Computed values

When ScPtZn₂ (space group Fm-3m) is calculated with DFT-r2SCAN, the volume of the conventional unit cell is 243.8 Å³ and the number of atoms in the cell is 16. We ran r2SCAN+rVV10 on KHf₃Sb₂ (space group P4/mmm) and found that its unit cell volume is 155.1 Å³, its number of formula units Z is 1 and its volume per atom is 25.85 Å³. When Fe₇Ru₃PdNi₃ (space group P4mm) is calculated with DFT-PBEsol (remark: doubtful), the conventional cell volume is 163.4 Å³, the number of formula units Z is 1 and the volume per atom is 11.67 Å³. When CaMg(O2)2 (space group C2) is calculated with DFT-r2SCAN, the conventional cell volume (12 atoms) is 130.1 Å³.